First-principles data

According to r2SCAN+rVV10, PtPSe4 (C2/m) has a volume-normalized absorption cross section of a small nanosphere in water (400–700 nm) of 7.6 μm²/μm³ and a volume-normalized absorption cross section of a small nanosphere in water (700–1350 nm) of 3.1 μm²/μm³.
According to r2SCAN meta-GGA, Zr2RhPd (#26) has a volume-normalized absorption cross section of a small nanosphere in water (400–700 nm) of 13 μm²/μm³ and a volume-normalized absorption cross section of a small nanosphere in water (700–1350 nm) of 5.2 μm²/μm³.
At the r2SCAN meta-GGA level, RhPdPtCu (P4mm) shows a volume-normalized absorption cross section of a small nanosphere in water (400–700 nm) of 13 μm²/μm³ and a volume-normalized absorption cross section of a small nanosphere in water (700–1350 nm) of 2.6 μm²/μm³.
According to r2SCAN meta-GGA, Ca2IrGe2 (C2/m) has a volume-normalized absorption cross section of a small nanosphere in water (400–700 nm) of 15 μm²/μm³ and a volume-normalized absorption cross section of a small nanosphere in water (700–1350 nm) of 6.8 μm²/μm³.
According to r2SCAN meta-GGA, cubic double perovskite Ba2CaOsO6 has a volume-normalized absorption cross section of a small nanosphere in water (400–700 nm) of 3.8 μm²/μm³ and a volume-normalized absorption cross section of a small nanosphere in water (700–1350 nm) of 0.37 μm²/μm³.
At the r2SCAN meta-GGA level, Zr2RhGe (Pmc21) shows a volume-normalized absorption cross section of a small nanosphere in water (400–700 nm) of 13 μm²/μm³ and a volume-normalized absorption cross section of a small nanosphere in water (700–1350 nm) of 4.0 μm²/μm³.
At the r2SCAN meta-GGA level, Mg5Ag6Au (#71) shows a volume-normalized absorption cross section of a small nanosphere in water (400–700 nm) of 18 μm²/μm³ and a volume-normalized absorption cross section of a small nanosphere in water (700–1350 nm) of 1.4 μm²/μm³.
At the r2SCAN meta-GGA level, Sc3Ga5 (#63) shows a volume-normalized absorption cross section of a small nanosphere in water (400–700 nm) of 16 μm²/μm³ and a volume-normalized absorption cross section of a small nanosphere in water (700–1350 nm) of 5.3 μm²/μm³.